{"compound": "YInO3", "space_group": "Pnma", "system": "(121) surface, ending in O over 2 O, from the bulk band edges", "method": "HSE06", "surface ionization energy [eV]": 7.37}
{"compound": "Os2Ti5", "space_group": "R-3m, no. 166", "method": "r2SCAN", "average volume of titanium atoms by Bader partitioning [Å^3]": 11.5, "average volume of osmium atoms by Bader partitioning [Å^3]": 25.4}
{"compound": "BaPd2Ag3", "space_group": "P6/mmm", "method": "r2SCAN", "reflectance trough wavelength [nm]": 460, "dip reflectivity R_dip [%]": 42}
{"compound": "Ti2Sc2O7", "space_group": "C2/m, no. 12", "method": "r2SCAN", "calculated density [g/cm^3]": 3.43, "atomisation energy per atom [eV per atom]": 6.95}
{"compound": "Mn3Al2Si3", "space_group": "P-1", "method": "r2SCAN", "net magnetization [μ_B/atom]": 0.00}
{"compound": "MgSe", "space_group": "R-3m", "method": "r2SCAN+SOC", "valence-band spin-splitting energy [meV]": 0.00, "spin-splitting coefficient α_VB [eV Å]": 0.00, "spin splitting Δ_CB [meV]": 0.00, "SOC-induced spin-splitting parameter α (conduction band) [eV Å]": 0.00}
{"compound": "Na3CeSm2S6", "space_group": "C2/m", "method": "r2SCAN", "remark": "4f levels left out", "energy above the convex hull [meV/atom]": 1, "calculated density [g/cm^3]": 4.03, "total magnetic moment without the Sm 4f contribution [μB per formula unit]": 1}
{"compound": "Rb2RhO4", "space_group": "C2/m", "method": "r2SCAN", "largest local spin moment inside an integration sphere [μ_B]": 0.34}